Calculated properties

Calculations on SnPd3La4 (space group Pmm2, #25) with r2SCAN yield a bulk elastic modulus of 65 GPa.
With MACE-MPA-0 (machine-learned potential), we obtain for GaIn2Mg6 (space group Immm, #71) an isotropic aggregate V_S of 1.864 km/s and an elastic Debye temperature θ_D of 221.2 K.
Calculations on Al3Ag13 (space group Amm2, #38) with r2SCAN yield a plasma frequency ω_p of 6.59 eV, an RMS Fermi velocity of 10.3 ×10⁵ m/s, a figure of merit ρ_0λ of 12.3 ×10⁻¹⁶ Ω m², a minimum plasma frequency of 6.05 eV, a max. plasma freq. of 7.31 eV and a resistivity scaling figure of merit ρλ for the best axis of 10.5 ×10⁻¹⁶ Ω m².
Calculations on conduction electrons in tetrarooseveltite (BiAsO4) with HSE06 with spin–orbit coupling yield a Seebeck coefficient at 600 K and a carrier concentration of 1e+18 cm⁻³ of -662 μV/K, a Seebeck coefficient at 600 K and a carrier concentration of 1e+19 cm⁻³ of -464 μV/K, a Seebeck coefficient at 600 K and a carrier concentration of 1e+20 cm⁻³ of -270 μV/K and a Seebeck coefficient at 600 K and a carrier concentration of 1e+21 cm⁻³ of -104 μV/K.
Calculations on Ti6AlMgN8 (space group Fm-3m, #225) with r2SCAN yield a bulk elastic modulus of 279 GPa.
Calculations on C2N2 (space group Pbca) (at 4 GPa) with r2SCAN+D3(BJ) yield a lowest ω_opt(Γ) (< 0 if imaginary) of 75.68 cm^-1.
Calculations on AlHgIO6 (space group P-31c, #163) with r2SCAN shifted to the HSE06 gap yield a calculated absorption onset relative to the band gap of 0.96 eV, a lowest photon energy with direct absorption coefficient α_dir ≥ 10 μm⁻¹ of 4.26 eV, an α_direct at λ = 589 nm of 0.00 per μm and a photovoltaic efficiency limit of a 0.5 μm film from direct optical transitions of 0.9 %.
Calculations on BiVO5P (space group P-1, #2) (for T = 600 K) with r2SCAN+U yield a median mean free path of heat carriers of 27 nm, a median group velocity v_g of the heat carriers of 2.5 km/s and a median phonon lifetime (heat-carrying modes) of 10 ps.